Calculated properties

r2SCAN gives KNdPdO3 (C2/m) (calculated at 300 K) an a-axis lattice thermal conductivity of a single 100 nm grain of 3.5 W/(m·K), an intragrain lattice thermal conductivity along b for a grain size of 100 nm of 4.0 W/(m·K) and a lattice contribution to the thermal conductivity along c within one grain of size 100 nm of 1.2 W/(m·K).

r²SCAN+rVV10 gives Ba2CaPbSe4 (P2/m) an effective mass of electrons of 0.47 mₑ.

r2SCAN predicts that HoRh3C (Pm-3m) has a Ho 5d partial density of states at the Fermi level per eV per Ho atom of 0.013, a Rh 4d partial density of states at the Fermi level per eV per Rh atom of 0.11 and a C 2p partial density of states at the Fermi level per eV per C atom of 0.047.

r²SCAN+rVV10 predicts that SiBiP (Cc) has a Fermi-level density of states g(EF) in the presence of SOC of 0.16 per eV per atom.

r²SCAN+rVV10 gives Rb2SeBr6 (Fm-3m) an energy above the convex hull of 0.0 meV/atom, a cohesion energy of 2.53 eV atom⁻¹ and a mass density of 4.23 g/cm³.

r2SCAN predicts that CuSi2P3 (Imm2) has a mass density of 3.30 g/cm³, a formation energy ΔEcp relative to the most competing phases of 5 meV/atom and a cohesion energy of 4.17 eV atom⁻¹.

r²SCAN+U gives Na2NiTiO4 (Pbcm) a net spin moment of 0.0 μ_B/atom.

r2SCAN gives NbPdZn (Cmcm) a ρλ figure of merit along the worst transport axis of 15.1 ×10⁻¹⁶ Ω m².

r²SCAN+rVV10 shifted to the HSE06 gap gives Cd4MnSe5 (I-4) a n(E ⊥ c) at 589 nm of 2.71 and a nc(589 nm) of 2.72.

r2SCAN predicts that BaLaPt2 (R-3m) has a first-neighbor distance r(La–Pt) of 2.98 Å and a first-neighbor distance r(Ba–Pt) of 3.22 Å.

r2SCAN predicts that the ReB2–4H-SiC (0001) interface has an interfacial energy σ of 2.18 J m⁻².

r2SCAN gives V4Mn3Fe (Pmmm) an abs. cross section per particle volume (small sphere in water, 400–700 nm) of 10 μm²/μm³ and an abs. cross section per particle volume (small sphere in water, 700–1350 nm) of 6.2 μm²/μm³.